Simulation summary

| Compound | Space group | Theory | Atomic volume [Å^3/atom] |
|---|---|---|---|
| ZnGa2SiO6 | Pbcm | r2SCAN meta-GGA | 10.1 |
| Na₂MgF₄ | Pbam, #55 | r2SCAN meta-GGA | 11.7 |
| CsSrAsSe₄ | P2₁2₁2₁, #19 | r²SCAN+rVV10 | 31.8 |
| LaRhIrGe₂ | I4̄m2, #119 | r2SCAN meta-GGA | 18.7 |